formula	symmetry	functional	remark	K/μ	longitudinal sound velocity [km/s]	S-wave velocity VS [km/s]	Debye velocity [km/s]	Debye temperature [K]	κ_min [W/(m K)]
V2Mo13	P-1, triclinic	r2SCAN meta-GGA	metallic, and in good metals electrons carry most of the heat	2.22	6.57	3.49	3.90	467	1.2
K4OBr2	I4/mmm, tetragonal	r²SCAN+rVV10	-	2.03	3.57	1.95	2.17	207	0.43
Ag2MnAlSe4	I-4, tetragonal	r²SCAN+rVV10	metallic, and in good metals electrons carry most of the heat	6.08	3.71	1.36	1.55	159	0.42
La6BiTe5	C2/m, monoclinic	r²SCAN+rVV10	metallic, and in good metals electrons carry most of the heat	2.22	3.74	1.98	2.22	203	0.41
ScMg2Al	Pmmm, orthorhombic	r2SCAN meta-GGA	metallic, and in good metals electrons carry most of the heat	1.74	6.54	3.73	4.14	451	1.0
Mg2NiRh2PdZn2	P-4m2, tetragonal	r2SCAN meta-GGA	metallic, and in good metals electrons carry most of the heat	2.19	5.31	2.83	3.16	393	1.1
Zr4Au3	I4/mmm, tetragonal	r2SCAN meta-GGA	metallic, and in good metals electrons carry most of the heat	2.46	4.27	2.19	2.45	267	0.64
La3MgSn12	P4/mmm	r2SCAN meta-GGA	metallic, and in good metals electrons carry most of the heat	3.59	3.31	1.49	1.68	167	0.39
C20H22F4O6S2	C2	r²SCAN+rVV10	-	2.90	3.56	1.73	1.95	273	0.87
Sc6PdSb2	P-62m, hexagonal	r2SCAN meta-GGA	metallic, and in good metals electrons carry most of the heat	1.81	5.20	2.93	3.26	343	0.77
CeGaO3 (cerium gallate)	Pnma, orthorhombic	r²SCAN+U	-	2.14	6.36	3.42	3.82	500	1.4
Sr2Ir3PdAs4	P-4m2	r2SCAN meta-GGA	metallic, and in good metals electrons carry most of the heat	3.26	4.23	1.97	2.22	247	0.64
Pd2SbTe2	P63/mmc	r²SCAN+rVV10	metallic, and in good metals electrons carry most of the heat	2.45	3.55	1.82	2.04	214	0.50
Zr3TiSb2	Immm	r2SCAN meta-GGA	metallic, and in good metals electrons carry most of the heat	2.54	4.95	2.52	2.82	301	0.71
Ag4SiO4	P42/n	r2SCAN meta-GGA	-	5.92	3.63	1.35	1.53	187	0.59
SrAu2Zn4	P4_2/mnm, tetragonal	r2SCAN meta-GGA	metallic, and in good metals electrons carry most of the heat	4.41	3.34	1.39	1.58	177	0.48